First-principles data

crystal & space group & method & colour CIELAB (L*) & colour CIELAB (a*) & colour CIELAB (b*) & colour CIELAB (C*) \\
\hline
Mg$_{2}$ScCa & P4/mmm, #123 & r²SCAN & 78 & -3 & -1 & 3 \\
NiPdSi & P-62m & r²SCAN & 75 & 4 & -2 & 4 \\
Hf3Au4Si2 & P-62m & r²SCAN & 75 & 1 & -6 & 6 \\
La4Pd3Ga & Pmm2 & r²SCAN & 76 & 1 & 6 & 6 \\
Zr$_{4}$O & Pm$\bar{3}$m, #221 & r²SCAN & 83 & 0.00 & 1 & 1 \\
Sc4Cu3Ag & P4/mmm & r²SCAN & 68 & 9 & 10 & 13 \\
Au7Sn2Ge2 & C2/m & r²SCAN & 89 & -1 & 4 & 4 \\
Heusler AlTiPd$_{2}$ & Fm$\bar{3}$m, #225 & r²SCAN & 74 & -7 & 5 & 9 \\